First-principles data

PET-MAD-S 1.6 (machine-learned potential) run on cubic Sr₄Po₃S (Pm3̄m, #221) finished: conventional cell volume = 294.4 Å³, number of atoms in the cell = 8
r²SCAN+U run on tetragonal LiLaCu₂O₄ (I4/mmm, #139) finished: volume of the unit cell = 191.8 Å³, number of atoms in the cell = 16
r²SCAN+rVV10 run on CdGe2SeTe2 (P3m1) finished: unit cell volume (Z = 1) = 154.4 Å³
DFT-r2SCAN run on tetragonal MgHgSi₂P₄ (I4̄, #82) finished: unit cell volume = 335.8 Å³, number of formula units Z = 2